crystal; symmetry; case; theory; remark; result
hexagonal MnBi; #194; (10-10) face, slab thickness = 14.6 Å; PBEsol; doubtful; spin polarisation near the Fermi level -1.56 %
orthorhombic FeIrNi2; #25; -; PBE; -; "spin polarisation near the Fermi level -1.16 %; largest local magnetic moment (spin contribution) 2.930 μB"
FePt; -; (110) film, about 11 Å thick ({100} on the underlying cubic axes), with Si for the outermost Fe; PBE; doubtful; spin polarisation near the Fermi level -23.44 %
orthorhombic CdSn2CuO4; #44; -; PBE; -; spin polarisation near the Fermi level 2.36 %
VSnSe4; P-3m1; -1.2% biaxial strain in the (0001) plane; LDA; -; "spin polarisation near the Fermi level 47.83 %; largest local magnetic moment (spin contribution) 1.100 μB"
tetragonal Sr2RuBiO6; #123; in the Sr2RuNbO6 lattice; PBE; doubtful; spin polarisation near the Fermi level -55.41 %